Calculated properties

Q: What does r2SCAN give for zircon-type YbPO₄?
A: The volume of the conventional unit cell (24 atoms) is 278.2 Å³.